First-principles data

CaZnSi₂N₄ (space group I4̄) / r²SCAN / ab-plane hole mass 2.8 m_0 / hole effective mass along [001] 10 m_0
lanthanum iron silicide (LaFe₆Si₆) (space group P6/mmm) / r²SCAN / reflectivity for light of wavelength 450 nm 45 % / reflectivity for light of wavelength 550 nm 50 % / reflectivity for light of wavelength 633 nm 47 % / reflectivity for light of wavelength 650 nm 47 %
NbWO5 (space group C2/c) / GW (G₀W₀@r2SCAN) / Z(VBM) 0.73 / quasiparticle weight at the conduction band minimum 0.75
(210) cubic antiperovskite Na₃OCl surface, terminated by a half layer of NaCl, with Na₂O beneath / r²SCAN / γ_surf 0.6 J/m²
plutonium zinc arsenide (PuZn₃As₃) (space group R3̄) / r²SCAN / density-of-states mass of conduction electrons 15 m_0 / NC (300 K) 1.5e+21 per cm³ / separation between the lowest conduction band and the next one of the same spin 0.00 eV / hole mass 0.25 m_0 / hole density-of-states effective mass 0.38 m_0 / effective density of states at the valence band edge at 300 K 5.8e+18 per cm³
AgPtAsS₂ (space group Cmc2₁) / r2SCAN + SOC (remark: The undoped crystal's own electrons and holes change the coefficient by 10 μV/K or more up to 10¹⁸ per cm³ at 300 K, up to 10¹⁹ at 600 K and up to 10²⁰ at 900 K, and the second set's often at heavier doping and lower temperature too. Those values, of which some even have their sign reversed, hang on the gap, and on giving electrons and holes the same relaxation time. r2SCAN usually makes a gap too narrow. HSE06 gives these bands a gap of 0.69 eV) / Seebeck coefficient Sa of the undoped material at 900 K -42 μV K⁻¹ / intrinsic b-axis thermopower at 300 K -149 μV K⁻¹ / intrinsic b-axis thermopower at 600 K -128 μV K⁻¹ / intrinsic b-axis thermopower at 900 K -120 μV K⁻¹
Mn-Pt compound MnPt₈ (space group I4/mmm), Co substituting for Pt (next to 1 Mn and 11 Pt), 1 in 24 / r²SCAN / cell parameter a 8.310 Å / c 3.920 Å / average distance from the dopant site to its 12 nearest neighbors 2.746 Å / relative change in mean atomic volume -0.649 %
lanthanum aluminum germanide (LaAlGe₂) (space group Cmcm), (001)-oriented surface, 9.4 Å film / HSE06 / work function Φ 3.6 eV